Calculated properties

[DD-RSH-CAM] 1T-SnSe2 in P-3m1, F on Se's site (remark: further charges may be stable): charge-state transition level (0/+1) referenced to the VBM = 1.43 eV, charge-state transition level (0/+1) under the CBM = 0.02 eV